Calculated properties

1. NbRb₃SeTe₃ (R3m, rhombohedral), -1.2% biaxial strain in the (0001) plane: evGW0@r2SCAN calculated smallest direct gap 2.864 eV
2. PtSr₂O₄ (Cmmm, orthorhombic): r2SCAN calculated smallest direct gap 1.362 eV
3. ZnCd₂Se₃, (110) surface slab, about 8 Å thick ({21-30} on the underlying hexagonal axes), with S for the outermost Se: HSE06 calculated smallest direct gap 2.730 eV
4. Ga₂Al₂In₃P₂As₅ (Cm, monoclinic): HSE06 calculated smallest direct gap 1.468 eV
5. PtSTe (F4̄3m, cubic): HSE06 calculated smallest direct gap 1.424 eV
6. C₁₆H₈N₂ (P1̄, triclinic), at 3 GPa: DD-r2SCANH calculated smallest direct gap 2.531 eV
7. Sn₂Pb₃S₂Se₃ (R3m, rhombohedral), -1.5% biaxial strain in the (11-20) plane: HSE06 calculated smallest direct gap 0.239 eV, energy relative to the unstrained structure 2.827 meV/atom, average in-plane stress (tensile positive) -1.334 GPa
8. double perovskite tricalcium tungstate, +1.5% biaxial strain in the (100) plane, other dimensions held: HSE06 calculated smallest direct gap 4.908 eV, energy relative to the unstrained structure 4.930 meV/atom, average in-plane stress (tensile positive) 4.298 GPa
9. SrH₂PbO₂BrCl (Cm, monoclinic), +3% uniaxial strain along [100], other dimensions held: HSE06 calculated smallest direct gap 4.375 eV
10. NaBa2RuO6, (110) film, about 12 Å thick, with N for the outermost O: HSE06 (remark: doubtful) calculated smallest direct gap 0.846 eV
11. CsZn4BiAs2 (P4/mmm), +2% uniaxial strain along [001], other dimensions held: HSE06 (remark: doubtful) calculated smallest direct gap 0.205 eV
12. ordered CdS₀.₇₅Te₀.₂₅ (P4̄m2, tetragonal): HSE06 calculated smallest direct gap 1.416 eV
13. beta-tetrathiafulvalene (C₆H₄S₄), at 1 GPa: PBEsol+D3(BJ) calculated smallest direct gap 1.462 eV
14. CaGeBr₆ (Fm3̄m, cubic), on the lattice of SrGeBr6: GW (G₀W₀@r2SCAN) calculated smallest direct gap 2.000 eV
15. Al2S2ClBr (Cm), +2.4% biaxial strain in the (010) plane: HISS calculated smallest direct gap 5.031 eV
16. beta-silicon nitride, -2.4% uniaxial strain along [0001]: GFN1-xTB (tight binding) calculated smallest direct gap 4.965 eV [observed: unstrained Si3N4 (c (cubic), Fd-3m): band gap = 4.8 eV]